Calculated properties

Compound; Space group; Method; Result
Zn2Sb2O7; C2/m, #12; r2SCAN-L; "unit cell volume (Z = 2) 315.2 Å³; volume per atom 14.33 Å³"
La2O; P6_3mc, #186; MS-PBEl; "unit cell volume (6 atoms) 155.1 Å³; volume per atom 25.85 Å³"